According to r²SCAN+rVV10, GeInSbTe$_{4}$ (Cm, No. 8) has an avg. NN distance at the In site (6 neighbors) of 3.030 angstrom.